orthorhombic GdLu7O12 [I2_12_12_1], calculated at 300 K by r²SCAN -> phonon thermal conductivity in the a direction inside one 100 nm grain 5.7 W/m-K, lattice contribution to the thermal conductivity along b within one grain of size 100 nm 5.5 W/m-K, single-grain lattice thermal conductivity κl (c axis, 100 nm grain) 5.5 W/m-K
tetragonal BaZnPF [P4/nmm] by r²SCAN -> conduction-band effective mass parallel to the ab plane 0.18 mₑ, electron effective mass along c 2.5 mₑ